{"compound": "NaNi(CO₃)₂", "space_group": "R3̄", "method": "r2SCAN+U", "width of hyperbolic range [eV]": 0.00, "mean interband ε2 from 800 to 2500 nm": 2.7}
{"compound": "CaLaSi₄", "space_group": "I4̄m2", "method": "r2SCAN", "width of hyperbolic range [eV]": 0.00, "mean interband ε2 from 800 to 2500 nm": 30}
{"compound": "Sr₂AgBi", "space_group": "P4/mmm", "method": "r2SCAN+rVV10", "width of hyperbolic range [eV]": 0.00, "mean interband ε2 from 800 to 2500 nm": 17}
{"compound": "TiRh₄Ir", "space_group": "Cmmm", "method": "r2SCAN", "width of hyperbolic range [eV]": 0.00, "mean interband ε2 from 800 to 2500 nm": 80}
{"compound": "Ca₂Pt₄Ge₃P", "space_group": "P4̄m2", "method": "r2SCAN", "width of hyperbolic range [eV]": 0.00, "mean interband ε2 from 800 to 2500 nm": 35}
{"compound": "La₂MgPd₄Zn₃", "space_group": "P4̄m2", "method": "r2SCAN", "width of hyperbolic range [eV]": 0.00, "mean interband ε2 from 800 to 2500 nm": 45}
{"compound": "Ca₂MgNi₂", "space_group": "Immm", "method": "r2SCAN", "width of hyperbolic range [eV]": 0.00, "mean interband ε2 from 800 to 2500 nm": 27}
{"compound": "LaCu₃Ge", "space_group": "Cmcm", "method": "r2SCAN", "width of hyperbolic range [eV]": 0.00, "mean interband ε2 from 800 to 2500 nm": 39}
{"compound": "BaCu₂Al₉", "space_group": "I4₁/amd", "method": "r2SCAN", "width of hyperbolic range [eV]": 0.00, "mean interband ε2 from 800 to 2500 nm": 91}
{"compound": "BaAg₅In₂", "space_group": "Immm", "method": "r2SCAN", "width of hyperbolic range [eV]": 0.00, "mean interband ε2 from 800 to 2500 nm": 35}
{"compound": "Zr₅SiBi₃", "space_group": "P6₃/mcm", "method": "r2SCAN", "width of hyperbolic range [eV]": 0.00, "mean interband ε2 from 800 to 2500 nm": 44}
{"compound": "La₄AgN", "space_group": "Pmmn", "method": "r2SCAN", "width of hyperbolic range [eV]": 0.00, "mean interband ε2 from 800 to 2500 nm": 32}
{"compound": "Y₂HfIr₂In₃", "space_group": "Amm2", "method": "r2SCAN", "width of hyperbolic range [eV]": 0.00, "mean interband ε2 from 800 to 2500 nm": 49}
{"compound": "YMgAu₂Al₂", "space_group": "P3̄m1", "method": "r2SCAN", "width of hyperbolic range [eV]": 0.00, "mean interband ε2 from 800 to 2500 nm": 29}
{"compound": "MnPd₄In₃", "space_group": "P4/mmm", "method": "r2SCAN", "width of hyperbolic range [eV]": 0.00, "mean interband ε2 from 800 to 2500 nm": 8.3}
{"compound": "Ca₃In₄Al₂", "space_group": "C2/m", "method": "r2SCAN", "width of hyperbolic range [eV]": 0.00, "mean interband ε2 from 800 to 2500 nm": 28}